DFT-r2SCAN gives zinc blende HgTe (at 2 GPa) a lattice constant a of 6.481 Å, a density of 8.007 g/cm³, a mean distance to the nearest neighbour of 2.806 Å, a shortest distance from Hg to its first shell of neighbours of 2.806 Å, a longest distance from Hg to its first shell of neighbours of 2.806 Å and a change in volume of -4.343 %. Experiment gives HgTe (cF8, F-43m) at ambient pressure a = 6.45 Å. Experiment gives HgTe (coloradoite, F-43m) at ambient pressure a density of 8.09 g/cm³ (calculated from X-ray cell). DFT-PBEsol gives rock salt CaSe (Fm-3m) (at 2 GPa) a lattice constant a of 5.798 Å, a density of 4.056 g/cm³, a mean distance to the nearest neighbour of 2.899 Å, a shortest distance from Se to its first shell of neighbours of 2.899 Å, a longest distance from Se to its first shell of neighbours of 2.899 Å and a change in volume of -3.488 %. Experiment gives CaSe (Fm-3m) at ambient pressure a density of 3.82 g/cm³. Experiment gives CaSe (NaCl type, Fm-3m) at ambient pressure a = 5.912 Å.